rhombohedral ZnPb4S4Se in R3m, #160 was studied in TPSS, where its calculated band gap equals 0.65 eV.

Mg migration by the interstitial mechanism in Al2O3 in C2/m (θ-phase, charge +2) was studied in HSE06 hybrid DFT, where its migration barrier (along [0 1 0]) equals 0.51 eV.

Within r2SCAN+rVV10, tetragonal Ba4In2Te2S5 in P4/mbm, #127 (at T = 300 K) is found to have a lattice thermal conductivity (a) of 1.4 W/(m K), a lattice thermal conductivity (b) of 1.4 W/(m K) and a lattice thermal conductivity (c) of 1.5 W/(m K).

orthorhombic C17H12Mn2O5 in Pmn21, #31 was studied in HSE06 hybrid DFT, where its calculated band gap equals 3.21 eV.

Within r2SCAN meta-GGA, hexagonal intermetallic YAgIn in P63/mmc, #194 is found to have a quadrupole coupling size (In) of 348 MHz and a highest NQR line (In) of 58.0 MHz.

orthorhombic platinum aluminum chromium oxide Pt2AlCrO8 in Immm, #71 (at T = 600 K) was studied in r2SCAN meta-GGA, where its frequency below which heat is carried (50%) equals 108 cm-1 and its frequency below which heat is carried (90%) equals 230 cm-1.

Within r2SCAN+U, trigonal rubidium thallium uranium chloride RbTlUCl6 in P-31c, #163 is found to have a volume of 37.3 Å³ per atom.

P41212 SiO2(100) on F-43m GaAs(110) was studied in r2SCAN+rVV10, where its shortest distance across equals 1.83 Å.

Within r2SCAN meta-GGA, monoclinic Zn3GeF8 in Cm, #8 is found to have an electron density of states mass of 1.4 m_e, an effective density of conduction states at 300 K of 4.3e+19 per cm³, a distance to the next conduction band of 1.00 eV, a hole mass of 3.0 m_e, a hole density of states mass of 6.0 m_e and an effective density of valence states at 300 K of 3.7e+20 per cm³.

Within r2SCAN meta-GGA, rhombohedral trinickel carbide is found to have a mean Bader charge (Ni) of 0.30 e and a mean Bader charge (C) of -0.91 e.

orthorhombic intermetallic Pd2PtZn2 in Cmmm, #65 was studied in r2SCAN meta-GGA, where its states at Fermi level with spin-orbit coupling equals 0.25 per eV per atom.

Within r2SCAN meta-GGA, tetragonal intermetallic CaNbRu2 in P4/mmm, #123 is found to have a states at the Fermi level of 0.36 per eV per atom.

tetragonal intermetallic Pd9Zn2In in P4/mmm, #123 was studied in r2SCAN meta-GGA, where its bulk modulus equals 167 GPa.

tetragonal intermetallic La3NiIn11 in P4/mmm, #123 was studied in r2SCAN meta-GGA, where its elastic constant (C11) equals 103 GPa, its elastic constant (C12) equals 38.2 GPa, its elastic constant (C13) equals 37.4 GPa, its elastic constant (C33) equals 103 GPa, its elastic constant (C44) equals 26.2 GPa and its elastic constant (C66) equals 36.8 GPa.

monoclinic La6CAs2 in P21/c, #14 was studied in r2SCAN+rVV10, where its band centre from the Fermi level (filled shells, As 4s) equals -10.62 eV, its electrons per atom (filled shells, As 4p) equals 3.7 and its band centre from the Fermi level (filled shells, As 4p) equals -2.78 eV.

triclinic MgGaAlS3Se in P1, #1 was studied in r2SCAN meta-GGA, where its volume equals 22.9 Å³ per atom.

rhombohedral sodium hexachlorotitanate(IV) in R-3, #148 was studied in r2SCAN+rVV10, where its distance to the next valence band equals 0.12 eV.

Within HSE06 hybrid DFT, tantalum on the tin site next to a tin vacancy in rutile tin(IV) oxide (remark: Ta_Sn–v_Sn(+2) can rearrange into a lower defect; the host may rearrange around Ta_Sn–v_Sn(+2); a lower state of Ta_Sn–v_Sn(+2) may be missing; Ta_Sn–v_Sn can rearrange into a lower defect; shallow levels aren't counted) is found to have a highest stable charge of 2 e.

Ba2CaGa2P4 in C2/m was studied in r2SCAN+rVV10, where its field gradient Vzz (Ba) equals -2.99 ×10²¹ V/m², its field gradient's asymmetry (Ba) equals 0.72, its quadrupole coupling size (Ba) equals 17.1 MHz, its highest NQR line (Ba) equals 9.23 MHz, its field gradient Vzz (Ca) equals 4.27 ×10²¹ V/m² and its field gradient's asymmetry (Ca) equals 0.00.

Within r2SCAN+U, trigonal barium lanthanum iron oxide Ba3LaFe2O9 in P-3m1, #164 is found to have a plasma frequency of 2.22 eV, a rms Fermi velocity of 4.14 ×10⁵ m/s, a resistivity times mean free path of 42.0 ×10⁻¹⁶ Ω m², a lowest plasma frequency of 2.21 eV, a highest plasma frequency of 2.25 eV and a resistivity times mean free path along best axis of 40.1 ×10⁻¹⁶ Ω m².

tetragonal intermetallic PdRhAl4 in P4/mmm, #123 (1/1 superlattice) was studied in WC, where its energy of formation equals -0.64 eV per atom.

rhombohedral ordered ZnTe0.5S0.5 in R3m, #160 was studied in r2SCAN meta-GGA, where its volume equals 24.0 Å³ per atom.

Within SCAN, MgAl2O4 spinel in Fd-3m is found to have an energy of formation of -3.31 eV per atom. In experiments on it, the formation enthalpy is -2299.1 kJ/mol (298.15 K, oxide melt solution calorimetry).

Within rVV10, orthorhombic SiCl2F3I in Cmce, #64 (under an applied pressure of 0.5 GPa) is found to have a volume of 21.6 Å³ per atom.

The tantalum interstitial in cubic scandium sesquioxide in Ia-3, #206 was studied in r2SCAN with HSE06 band edges, where its emission width at 300 K (electron capture at charge +5) equals 0.63 eV.

LaPdPtGa in P-6m2 was studied in r2SCAN meta-GGA, where its field gradient Vzz (Pd) equals 5.56 ×10²¹ V/m², its field gradient's asymmetry (Pd) equals 0.00, its quadrupole coupling size (Pd) equals 88.8 MHz, its highest NQR line (Pd) equals 26.6 MHz, its field gradient Vzz (Ga) equals 9.63 ×10²¹ V/m² and its field gradient's asymmetry (Ga) equals 0.00.

Chlorine on the oxygen site in orthorhombic scandium orthotantalate in Pnc2, #30 (Wyck. 4c, x/a = 0.19, y/b = 0.21, z/c = 0.29) was studied in r2SCAN with HSE06 band edges (remark: further charges may be stable), where its unpaired electrons (charge +1) equals 0.00 and its unpaired electrons (charge 0) equals 1.

Within rVV10, VNIBr3 in P-1 (remark: doubtful) is found to have a mean electron mass of 3.84 electron masses.

Within r2SCAN meta-GGA, rhombohedral zinc scandium indium oxide Zn2ScIn3O8 in R-3m, #166 is found to have a lowest optical phonon at the zone centre (negative if imaginary) of 78.66 cm⁻¹.

Within r2SCAN meta-GGA, hexagonal intermetallic Mg3IrPd2Sn3 in P-62m, #189 is found to have an electrons per atom (filled shells, Ir 5d) of 8.5, a band centre from the Fermi level (filled shells, Ir 5d) of -2.59 eV, an electrons per atom (filled shells, Pd 4d) of 9.5, a band centre from the Fermi level (filled shells, Pd 4d) of -3.45 eV, an electrons per atom (filled shells, Sn 5s) of 1.6 and a band centre from the Fermi level (filled shells, Sn 5s) of -7.63 eV.

Within r2SCAN+SOC, perovskite CuSeO3 in Pnma is found to have an orbital moments (spins along a, Cu) of 0.029 μB and an orbital moments (spins along b, Cu) of 0.043 μB.

Within r2SCAN meta-GGA, NiPt8 in I4/mmm is found to have an electrons per atom (filled shells, Ni 3d) of 8.6, a band centre from the Fermi level (filled shells, Ni 3d) of -2.33 eV, an electrons per atom (filled shells, Pt 5d) of 8.9 and a band centre from the Fermi level (filled shells, Pt 5d) of -3.34 eV.